Formula  Symmetry  Functional  Result
orthorhombic Ta₅FeRu₆  Immm, no. 71  DFT (r2SCAN)  formation energy relative to the convex hull 37 meV per atom; cohesive energy Ec 7.21 eV/atom; N(EF) 0.44 per eV per atom; band value of the electronic specific heat coefficient 12.6 mJ/(mol K²); volumetric mass density 14.11 g/cc; formation energy E_f calculated with spin–orbit coupling (SOC) -0.362 eV/atom
monoclinic Sr₄AgAu₂  Cm, no. 8  DFT (r2SCAN)  formation energy relative to the convex hull 30 meV per atom; cohesive energy Ec 2.96 eV/atom; N(EF) 0.65 per eV per atom; band value of the electronic specific heat coefficient 10.71 mJ/(mol K²); volumetric mass density 5.91 g/cc; formation energy E_f calculated with spin–orbit coupling (SOC) -0.550 eV/atom
orthorhombic Mg₂PtNpO₈  Cmmm, no. 65  DFT (r2SCAN)  formation energy relative to the convex hull 93 meV per atom; cohesive energy Ec 5.11 eV/atom; N(EF) 0.25 per eV per atom; band value of the electronic specific heat coefficient 7.1 mJ/(mol K²); volumetric mass density 7.24 g/cc; formation energy E_f calculated with spin–orbit coupling (SOC) -2.128 eV/atom
tetragonal Ni₃CuZn₂  P4/mmm, no. 123  DFT (r2SCAN)  formation energy relative to the convex hull 25 meV per atom; cohesive energy Ec 3.61 eV/atom; N(EF) 0.38 per eV per atom; band value of the electronic specific heat coefficient 5.34 mJ/(mol K²); volumetric mass density 9.06 g/cc
tetragonal Y₅ZnSe₄  I4/m, no. 87  DFT (r2SCAN)  formation energy relative to the convex hull 0.0 meV per atom; cohesive energy Ec 4.95 eV/atom; N(EF) 0.30 per eV per atom; band value of the electronic specific heat coefficient 7.2 mJ/(mol K²); volumetric mass density 5.64 g/cc
SrPd3Au2  P6/mmm  DFT (r2SCAN)  formation energy relative to the convex hull 0.0 meV per atom; cohesive energy Ec 4.01 eV/atom; N(EF) 0.46 per eV per atom; band value of the electronic specific heat coefficient 6.54 mJ/(mol K²); volumetric mass density 11.27 g/cc; formation energy E_f calculated with spin–orbit coupling (SOC) -0.519 eV/atom
orthorhombic Y₃Pd₃Al₈  Immm, no. 71  DFT (r2SCAN)  formation energy relative to the convex hull 52 meV per atom; cohesive energy Ec 4.55 eV/atom; N(EF) 0.35 per eV per atom; band value of the electronic specific heat coefficient 11.5 mJ/(mol K²); volumetric mass density 5.11 g/cc
Sc3MgO  Pmmm  DFT (r2SCAN)  formation energy relative to the convex hull 44 meV per atom; cohesive energy Ec 4.61 eV/atom; N(EF) 0.64 per eV per atom; band value of the electronic specific heat coefficient 7.55 mJ/(mol K²); volumetric mass density 3.13 g/cc
tetragonal Ca₂In₈Bi  P4/mmm, no. 123  DFT (r2SCAN)  formation energy relative to the convex hull 91 meV per atom; cohesive energy Ec 2.59 eV/atom; N(EF) 0.49 per eV per atom; band value of the electronic specific heat coefficient 12.5 mJ/(mol K²); volumetric mass density 6.59 g/cc; formation energy E_f calculated with spin–orbit coupling (SOC) -0.254 eV/atom
La3PtZn3  Imm2  DFT (r2SCAN)  formation energy relative to the convex hull 52 meV per atom; cohesive energy Ec 3.71 eV/atom; N(EF) 0.89 per eV per atom; band value of the electronic specific heat coefficient 14.70 mJ/(mol K²); volumetric mass density 7.58 g/cc; formation energy E_f calculated with spin–orbit coupling (SOC) -0.580 eV/atom
Sr8Mg2Ga  C2/m  DFT (r2SCAN)  formation energy relative to the convex hull 47 meV per atom; cohesive energy Ec 1.95 eV/atom; N(EF) 0.68 per eV per atom; band value of the electronic specific heat coefficient 17.7 mJ/(mol K²); volumetric mass density 2.83 g/cc
MnFeB2  Amm2  DFT (r2SCAN)  formation energy relative to the convex hull 0.0 meV per atom; cohesive energy Ec 5.46 eV/atom; N(EF) 0.35 per eV per atom; band value of the electronic specific heat coefficient 3.36 mJ/(mol K²); volumetric mass density 6.62 g/cc